CaSn2F11 (Ibam) by r2SCAN meta-GGA -> spin splitting between the valence band edges 0.00 eV, spin splitting between the conduction band edges 2.82 eV
InUCl4 (indium uranium chloride) (C2/c) by r²SCAN+U -> spin splitting between the valence band edges 1.58 eV, spin splitting between the conduction band edges 0.21 eV
MgNiMnO(PO4)2 (Pnma) by r²SCAN+U -> spin splitting between the valence band edges 0.13 eV, spin splitting between the conduction band edges 1.53 eV
Na3Ag3CuF8 (sodium silver copper fluoride) (C2/m) by r²SCAN+U -> spin splitting between the valence band edges 0.01 eV, spin splitting between the conduction band edges 0.02 eV
LiNpSeS (R3m) by r2SCAN meta-GGA -> spin splitting between the valence band edges 1.91 eV, spin splitting between the conduction band edges 0.61 eV
K2CuCl2F2 (Cmce) by r²SCAN+U -> spin splitting between the valence band edges 0.32 eV, spin splitting between the conduction band edges 3.19 eV
Ti-Cr-Ru-Al compound TiCrRuAl (F-43m) by r2SCAN meta-GGA -> spin splitting between the valence band edges 0.64 eV, spin splitting between the conduction band edges 0.20 eV
K3NiPd2O6 (potassium nickel palladium oxide) (C2/m) by r²SCAN+U -> spin splitting between the valence band edges 1.53 eV, spin splitting between the conduction band edges 0.27 eV
TlNpSnCl6 (thallium neptunium tin chloride) (P-31c) by r²SCAN+U -> spin splitting between the valence band edges 0.74 eV, spin splitting between the conduction band edges 0.48 eV
TlCr(SO4)2 (P-3) by r²SCAN+U -> spin splitting between the valence band edges 0.36 eV, spin splitting between the conduction band edges 0.81 eV
sodium tetrahydroxocuprate(II) (Na2Cu(OH)4) (Pna2_1) by r²SCAN+U -> spin splitting between the valence band edges 0.92 eV, spin splitting between the conduction band edges 0.91 eV
Hg3UTe2Cl6 (P2_1/c) by r²SCAN+rVV10 -> spin splitting between the valence band edges 1.44 eV, spin splitting between the conduction band edges 0.67 eV
Tl2LaCeS4 (thallium lanthanum cerium sulfide) (P2/m) by r²SCAN+rVV10 -> spin splitting between the valence band edges 1.05 eV, spin splitting between the conduction band edges 0.35 eV
manganese(II) tetrafluoroborate (Mn(BF4)2) (C2/m) by r²SCAN+U+rVV10 -> spin splitting between the valence band edges 1.72 eV, spin splitting between the conduction band edges 0.16 eV
Li2WF6 (lithium tungsten fluoride) (P4_2/mnm) by r²SCAN+U -> spin splitting between the valence band edges 3.57 eV, spin splitting between the conduction band edges 0.98 eV